| Formula | Symmetry | Case | Theory | Remark | Result |
|---|---|---|---|---|---|
| KMgO9P3 | P-6c2 | chlorine incorporated on the oxygen sublattice, site 12l at 0.07 0.41 0.12 | r2SCAN with HSE06 band edges | - | (+1/−1) defect level above the top of the valence band 4.08 eV; (+1/−1) defect level below the bottom of the conduction band 2.93 eV |
| BaB2Se4 | Cccm | Be on B's site | r2SCAN+rVV10 with HSE06 band edges | further charges may be stable | (0/−1) defect level above the top of the valence band 0.54 eV; (0/−1) defect level below the bottom of the conduction band 2.00 eV |
| CaS4Sc2 | Pnma | interstitial calcium | HSE06 | further charges may be stable | (+2/+1) defect level above the top of the valence band 2.17 eV; (+2/+1) defect level below the bottom of the conduction band 0.10 eV; (+1/0) defect level above the top of the valence band 2.24 eV; (+1/0) defect level below the bottom of the conduction band 0.03 eV |
| BaS4SnZn | Fdd2 | sulfur vacancy, site 16b at 0.13 0.46 0.88 | r2SCAN+rVV10 with HSE06 band edges | further charges may be stable | (+2/+1) defect level above the top of the valence band 0.89 eV; (+2/+1) defect level below the bottom of the conduction band 2.52 eV; (+1/0) defect level above the top of the valence band 0.93 eV; (+1/0) defect level below the bottom of the conduction band 2.48 eV |
| ordered Mg0.2Cd0.8Se | I-4 | aluminum incorporated on the magnesium sublattice | HSE06 | - | (+1/0) defect level above the top of the valence band 1.92 eV; (+1/0) defect level below the bottom of the conduction band 0.02 eV |
| Mo2O9Zn3 | P21/m | molybdenum-on-zinc antisite, site 2e at 0.35 0.25 0.2 | r2SCAN with HSE06 band edges | - | (+3/+2) defect level above the top of the valence band 1.23 eV; (+3/+2) defect level below the bottom of the conduction band 3.26 eV; (+2/+1) defect level above the top of the valence band 2.35 eV; (+2/+1) defect level below the bottom of the conduction band 2.14 eV |
| B2Ba2CaO6 | C2/m | beryllium incorporated on the boron sublattice | r2SCAN with HSE06 band edges | further charges may be stable | (0/−1) defect level above the top of the valence band 1.57 eV; (0/−1) defect level below the bottom of the conduction band 4.33 eV |
| bixbyite diindium trioxide | Ia-3 | nitrogen incorporated on the oxygen sublattice paired with germanium incorporated on the indium sublattice | PBE0 | - | (+3/0) defect level above the top of the valence band 1.96 eV |